Calculated properties

compound	space group	system	method	surface energy [J m⁻²]
rock-salt ZrN	-	(100) surface plane, terminated by ZrN over ZrN	r²SCAN	1.59
Na₂AgAs	Cmcm	(110) surface plane, terminated by Na over As	r²SCAN	0.44
orthorhombic perovskite CaTiO₃	-	(001) surface plane	r2SCAN+rVV10	1.35
Pt₃Zn₂Ga	Pmmm	(100) surface plane	r2SCAN+rVV10	1.92
RbKPtTe₂	Imm2	(100) surface plane, 6.0 Å thick	r²SCAN	0.68
Ca₃CdO₄	Pm3̄m	(110) surface plane	r²SCAN	1.14
Lu₃Pd	Pnma	(110) surface plane	r2SCAN+rVV10	1.42
Sb₂SeS₂	R3m	(112̄0) surface plane	r2SCAN+rVV10	0.41